Computed values

When tetragonal PtS in #84 (-1.5% biaxial strain parallel to (001)) is calculated with DFT-HSE06, the minimum optical phonon frequency ω_min at the Γ point (imaginary modes negative) is 86.58 cm-1.
When Ti4CN3 in Amm2 is calculated with SevenNet-l3i5 (machine-learned potential), the minimum optical phonon frequency ω_min at the Γ point (imaginary modes negative) is 117.0 cm-1.